At the PET-MAD, harmonic, on a structure that the potential relaxed and DFT didn't level, BaSc2Sn3 (P6/mmm) shows an upper-to-lower edge frequency ratio of the lowest phonon band gap (machine-learning potential, 1 if no gap) of 1.15, a zero-point vibrational energy (ZPVE) from a machine-learning interatomic potential of 23.3 meV per atom and a vibrational entropy at 298 K from a machine-learning potential of 250.2 J/(mol K).

At the PET-MAD, harmonic, at constant volume, on a structure that the potential relaxed and DFT didn't level, ZnSn2SiO5 (P2_1) shows a harmonic heat capacity at 298 K by a learned potential of 171.0 J/(mol K).

According to PBEsol+DMFT, NiRhAl2 (Imm2) has an electronic specific heat coefficient Cel/T of 5.888 mJ/(mol K²).

According to r²SCAN, Cu3Ag (C2/m) has an energy above hull (E_hull) of 97 meV per atom, a cohesive energy of 3.54 eV atom⁻¹, a total DOS at the Fermi energy of 0.28 per eV per atom, a band-structure Sommerfeld coefficient γ_band of 2.64 mJ/(mol K²) and a crystallographic density Dx of 9.57 g/cc.

According to r2SCAN+rVV10, Y6SnGe2Se3 (C2/m) has an energy above hull (E_hull) of 46 meV per atom, a cohesive energy of 5.39 eV atom⁻¹, a total DOS at the Fermi energy of 0.17 per eV per atom, a band-structure Sommerfeld coefficient γ_band of 4.7 mJ/(mol K²), a crystallographic density Dx of 5.60 g/cc and an energy of formation including the spin-orbit interaction of -1.579 eV atom⁻¹.

At the PBEsol+DMFT level, Pd5GaP (P4/mmm) shows an electronic specific heat coefficient Cel/T of 2.149 mJ/(mol K²).

According to r²SCAN, YCu4Sn (F-43m) has an energy above hull (E_hull) of 142 meV per atom, a cohesive energy of 4.02 eV atom⁻¹, a total DOS at the Fermi energy of 0.58 per eV per atom, a band-structure Sommerfeld coefficient γ_band of 8.16 mJ/(mol K²), a crystallographic density Dx of 8.15 g/cc and an energy of formation including the spin-orbit interaction of -0.198 eV atom⁻¹.

At the r2SCAN+rVV10 level, amorphous Al0.46La0.36Hf0.18O1.59 (remark: a learned potential made the glass) shows a lattice vibrational entropy at room temperature of 2.35 k_B per atom and a zero-point energy (ZPE) of 71.6 meV per atom.

At the a learned potential, harmonic, on a structure that the potential relaxed and DFT didn't level, NaCl-type TlI shows an upper-to-lower edge frequency ratio of the lowest phonon band gap (machine-learning potential, 1 if no gap) of 1, a zero-point vibrational energy (ZPVE) from a machine-learning interatomic potential of 9.1 meV per atom and a vibrational entropy at 298 K from a machine-learning potential of 127.2 J/(mol K). Experimentally, TlI (Cmcm) has a standard entropy of 127.6 J/(mol K) (298 K).

According to r2SCAN+rVV10, WMoTeSeS2 (P3m1) has a vibrational entropy S_vib at T = 50 K of 13.8 J/(mol K), a vibrational entropy S_vib at T = 100 K of 47.4 J/(mol K), a vibrational entropy S_vib at T = 200 K of 114.0 J/(mol K), a vibrational entropy S_vib at T = 298 K of 164.4 J/(mol K), a vibrational entropy S_vib at T = 600 K of 262.8 J/(mol K) and a vibrational entropy S_vib at T = 1000 K of 337.8 J/(mol K).

At the r²SCAN level, YMn2Pd9 (P4/mmm) shows an energy above hull (E_hull) of 18 meV per atom, a cohesive energy of 4.48 eV atom⁻¹, a total DOS at the Fermi energy of 0.67 per eV per atom, a band-structure Sommerfeld coefficient γ_band of 18.8 mJ/(mol K²) and a crystallographic density Dx of 10.23 g/cc.

According to r²SCAN, Hf2ZrGa (P4/mmm) has an energy above hull (E_hull) of 93 meV per atom, a cohesive energy of 5.60 eV atom⁻¹, a total DOS at the Fermi energy of 0.72 per eV per atom, a band-structure Sommerfeld coefficient γ_band of 6.76 mJ/(mol K²), a crystallographic density Dx of 10.74 g/cc and an energy of formation including the spin-orbit interaction of -0.281 eV atom⁻¹.

At the r²SCAN level, ScMoFe4 (F-43m) shows an energy above hull (E_hull) of 149 meV per atom, a cohesive energy of 4.66 eV atom⁻¹, a total DOS at the Fermi energy of 1.10 per eV per atom, a band-structure Sommerfeld coefficient γ_band of 15.54 mJ/(mol K²) and a crystallographic density Dx of 7.36 g/cc.

According to r2SCAN+rVV10, AgTa4S8 (Pm) has an energy above hull (E_hull) of 7 meV per atom, a cohesive energy of 5.83 eV atom⁻¹, a total DOS at the Fermi energy of 0.37 per eV per atom, a band-structure Sommerfeld coefficient γ_band of 11.4 mJ/(mol K²), a crystallographic density Dx of 7.11 g/cc and an energy of formation including the spin-orbit interaction of -1.119 eV atom⁻¹.

According to PBEsol+DMFT, Zr2VC2N (P-3m1) has an electronic specific heat coefficient Cel/T of 3.600 mJ/(mol K²).

According to r2SCAN+rVV10, non-crystalline Sn0.64W0.2Al0.16Ox (remark: a learned potential made the glass) has a lattice vibrational entropy at room temperature of 2.31 k_B per atom and a zero-point energy (ZPE) of 73.6 meV per atom.